Simulation summary

| Formula | Space group | Case | Theory | Remark | Result |
|---|---|---|---|---|---|
| ScMoAl2 | Immm | - | r2SCAN | - | electric field gradient Vzz at Sc 5.55 ×10²¹ V/m²; EFG asymmetry parameter η at the Sc site 0.02; Sc quadrupolar coupling constant CQ (absolute value) 29.5 MHz; highest pure quadrupole resonance frequency of scandium 6.32 MHz; electric field gradient Vzz at Mo 2.66 ×10²¹ V/m²; EFG asymmetry parameter η at the Mo site 0.06 |
| LaAu2AlSi | P4/nmm | - | r2SCAN | - | n(Al 3p) per atom summed over filled states 2.3; EF-referenced center of mass of the occupied Al 3p partial DOS -3.22 eV; n(Si 3p) per atom summed over filled states 3.0; EF-referenced center of mass of the occupied Si 3p partial DOS -3.42 eV |
| C26H30Cu2N4O10 | P-1 | - | r2SCAN+rVV10 | - | incompressibility 19 GPa |
| TlBaSBr | R3m | - | r2SCAN+rVV10 | - | mh* (ab plane) 1.5 mₑ; hole effective mass along the c axis 0.89 mₑ |
| Sr2BiAlS5 | Cmc21 | - | r2SCAN | - | Kurtz–Perry effective second-harmonic generation coefficient dKP 4.00 pm/V; maximum second-order NLO coefficient d for co-polarized fundamental and SH waves 7.05 pm/V; Miller's ratio 0.035 pm/V |
| ordered GaSb0.125As0.875 | F-43m | antisite Sb on the Ga sublattice, 16e site at (0.62, 0.62, 0.62), most favorable growth conditions for the defect | r2SCAN with HSE06 band edges | further charges may be stable | charge-state +2 formation energy (EF at the VB maximum) 1.00 eV; charge-state +1 formation energy (EF at the VB maximum) 1.33 eV; charge-state 0 formation energy (EF at the VB maximum) 2.08 eV |
| FrScSe2 | R-3m | - | PBEsol | - | Debye temperature ΘD from the average sound velocity 220.4 K |
| ordered Mg0.5Zn0.5Se0.5S0.5 | R3m | Li-for-Mg substitution, growth conditions most conducive to defect formation | r2SCAN with HSE06 band edges | further charges may be stable | charge-state 0 formation energy (EF at the VB maximum) 0.88 eV; charge-state -1 formation energy (EF at the VB maximum) 1.45 eV |
| Pt2GaBi | P21/m | - | r2SCAN | - | n(Pt 5d) per atom summed over filled states 9.0; EF-referenced center of mass of the occupied Pt 5d partial DOS -3.56 eV; n(Ga 4s) per atom summed over filled states 1.2; EF-referenced center of mass of the occupied Ga 4s partial DOS -7.11 eV; n(Ga 4p) per atom summed over filled states 2.0; EF-referenced center of mass of the occupied Ga 4p partial DOS -4.19 eV |
| natisite-type Li2VSiO5 | - | - | r2SCAN+U | - | density 3.21 g/cc; energy relative to competing phases -5 meV atom⁻¹ |
| Hf8CoPd3 | P4/mmm | - | MACE-MPA-0 (machine-learned potential) | - | lowest Γ-point phonon frequency excluding acoustic modes (imaginary reported as negative) 31.21 1/cm |
| Ru2B3 | P63/mmc | - | r2SCAN | - | mean linear thermal expansivity at 100 K 1.3 ppm/°C; mean linear thermal expansivity at 200 K 3.4 ppm/°C; mean linear thermal expansivity at 300 K 4.9 ppm/°C; mean linear thermal expansivity at 400 K 5.7 ppm/°C; mean linear thermal expansivity at 500 K 6.2 ppm/°C; mean linear thermal expansivity at 700 K 6.8 ppm/°C |
| Nb2Te | P4/nmm | - | r2SCAN+rVV10 | - | calculated Eg (monolayer) 0.00 eV |
| C12H22O4Pb | P-1 | - | r2SCAN+rVV10 | - | incompressibility 14 GPa |
| AuCuAl2Se4 | I-4 | - | SevenNet-l3i5 (machine-learned potential) | - | mean atomic volume 23.6 Å³ per atom |
| ordered In0.75Ga0.25As0.25Sb0.75 | R3m | - | LDA | - | formation energy from the elements -0.12 eV atom⁻¹ |